PBEsol gives Ca3BaS4 (Cmmm) a static dielectric constant κ of 14. r²SCAN+rVV10 gives Hg2MnTi2S6 (C2/m) an electronic density of states N(EF) with SO coupling of 0.23 per eV per atom. r2SCAN predicts that Cd2AsI (I-42d) (lattice parameters set to Cd2AsBr values) has a wavenumber of the lowest-lying optical phonon at the Brillouin zone centre (negative if imaginary) of 15.78 1/cm. r²SCAN with HSE06 band edges gives an oxygen interstitial in Ca5B3O9F (Cm) a trap level Et − Ev (+/0) of 0.78 eV, a trap depth Ec − Et (+/0) of 5.26 eV, a trap level Et − Ev (0/2−) of 2.24 eV and a trap depth Ec − Et (0/2−) of 3.81 eV. r²SCAN+rVV10 predicts that C12H16O6 (P-1) has a shortest C–H bond length of 1.09 angstrom, a shortest C–O bond length of 1.20 angstrom and a C–C nearest-neighbor distance of 1.49 angstrom. r2SCAN gives Y2RhPd (P4/mmm) an optical reflectivity R at 450 nm of 36 %, an optical reflectivity R at 550 nm of 47 %, an optical reflectivity R at 633 nm of 57 % and an optical reflectivity R at 650 nm of 59 %. r²SCAN+SOC predicts that electron transport in N2H8NaGaF6 (Fm-3m) has a thermopower at 900 K for a doping level of 1e+18 cm⁻³ of -559 uV/K, a thermopower at 900 K for a doping level of 1e+19 cm⁻³ of -362 uV/K and a thermopower at 900 K for a doping level of 1e+20 cm⁻³ of -176 uV/K. r²SCAN+SOC gives Au2ZnO4 (I41/a) an a-axis electrical conductivity per relaxation time σ/τ of the undoped material at 900 K of 0.0017 ×10¹⁸ per Ω m s and a c-axis electrical conductivity per relaxation time σ/τ of the undoped material at 900 K of 0.00043 ×10¹⁸ per Ω m s. the study of a defect (r²SCAN, along one configuration coordinate) predicts that antimony substituting for silicon in ZnCu2SiTe3S (Cm) has a FWHM of the defect emission band at room temperature of 0.27 eV and a HR factor of the defect of 12.4. r²SCAN+rVV10 predicts that Sn2Co4CaSb10 (P1) has a rigidity modulus of 62 GPa and an E of 153 GPa. r2SCAN gives Ti4AuS8 (F-43m) an average volume per atom of 20 Å³/atom. r2SCAN gives ZrCuTlS3 (Cmcm) a Tl-projected mean phonon frequency of 38 1/cm, a Cu-projected mean phonon frequency of 128 1/cm, a Zr-projected mean phonon frequency of 146 1/cm and a S-projected mean phonon frequency of 242 1/cm. r²SCAN+rVV10 shifted to the HSE06 gap gives OsRbHBr6 (P1) a refractive index for 589 nm light polarised at an angle of 25° to the b-axis of 1.96, a refractive index (589 nm, 36° from c) of 2.34 and a real part of the refractive index at 589 nm with the electric field 48° off the a axis of 2.53. r²SCAN+U+rVV10 gives WP5O15 (P21/m) an average volume per atom of 14 Å³/atom. r²SCAN+SOC predicts that holes in the valence band of Ba2NBr (R-3m) (remark: The undoped crystal's own electrons and holes change the coefficient by 10 μV/K or more up to 10¹⁸ per cm³ at 900 K, and the second set's often at heavier doping and lower temperature too. Those values hang on the gap, and on giving electrons and holes the same relaxation time. r2SCAN usually makes a gap too narrow. HSE06 gives these bands a gap of 1.90 eV) has a thermopower at 600 K for a doping level of 1e+18 cm⁻³ of 771 uV/K, a thermopower at 600 K for a doping level of 1e+19 cm⁻³ of 573 uV/K, a thermopower at 600 K for a doping level of 1e+20 cm⁻³ of 375 uV/K and a thermopower at 600 K for a doping level of 1e+21 cm⁻³ of 183 uV/K. r2SCAN predicts that a small electron polaron in IrSbAs (P21/c) (remark: no self-trapped carrier was found) has an energy gain upon self-trapping of 0.00 eV. PET-OMat-S+D3(BJ) (machine-learned potential) predicts that InGa3Te3Se (P3m1) (-1.5% biaxial strain in the (0001) plane) has a wavenumber of the lowest-lying optical phonon at the Brillouin zone centre (negative if imaginary) of 19.49 1/cm. PBEsol gives Sn2LiI5 (C2) (+2% uniaxial deformation along [100]) a wavenumber of the lowest-lying optical phonon at the Brillouin zone centre (negative if imaginary) of 26.31 1/cm, a mean electronic dielectric constant ε∞ of 8.169 and a directionally averaged long-wavelength refractive index of 2.858. PET-MAD-S 1.6 (machine-learned potential) gives In4ZnCdO8 (R3m) a C44 of 36.70 GPa, a Poisson's ratio (Voigt–Reuss–Hill average) of 0.364, a polycrystalline longitudinal sound velocity of 5.520 km/s, a speed of sound (shear waves, polycrystal) of 2.552 km/s and a Debye temperature from elastic constants of 361.8 K. r²SCAN with HSE06 band edges predicts that silicon substituting for antimony in SbO5As (P212121) has an emission linewidth at room temperature for electron capture by the 0 charge state of 0.73 eV. HSE06 predicts that a (100)-oriented surface of ZnRb2H4 (Pnma) (Rb termination above H, from the bulk band edges) has an E_vac − E_CBM of -0.8 eV. r²SCAN+rVV10 shifted to the HSE06 gap gives PdGeS3 (Cmc21) a calculated absorption threshold measured from the band-gap energy of 0.47 eV, an absorption threshold for vertical transitions at α = 10 μm⁻¹ of 2.27 eV, a direct contribution to the absorption coefficient at 589 nm of 0.00 per μm and an ideal solar cell efficiency for a 0.5 μm thick absorber with direct absorption only of 14.4 %. r²SCAN+rVV10 gives SrYAuTe2Se (Cmcm) a strontium electric field gradient (Vzz) of -1.36 ×10²¹ V/m², a Sr-site field-gradient asymmetry parameter of 0.30, a size of the Sr NMR quadrupolar coupling CQ of 10.0 MHz, a highest nuclear quadrupole resonance frequency of strontium of 1.66 MHz, an yttrium electric field gradient (Vzz) of -2.10 ×10²¹ V/m² and an Y-site field-gradient asymmetry parameter of 0.60. r²SCAN+rVV10 predicts that PaMgKTe3 (P21/m) has an atomisation energy per atom of 3.92 eV per atom and a crystal density of 5.35 g cm⁻³.